Li2Bi4Se7 (R-3m)
functional: r2SCAN+D4
incompressibility: 29 GPa

Ru3CuGa4 (Pmmm)
functional: r²SCAN
incompressibility: 191 GPa

Mg3MoN4 (Pmn21)
functional: r²SCAN
incompressibility: 128 GPa

SrAgHg (Pnma)
functional: r²SCAN
incompressibility: 42 GPa